PtAg3 (I4/mmm) by r2SCAN meta-GGA → volume per atom 16.6 A^3/atom